Calculated properties

| compound | space group | method | 589 nm refractive index with excitonic contributions included |
|---|---|---|---|
| Ga₄AlBN₆ | R3, No. 146 | HSE06+BSE | 2.394 |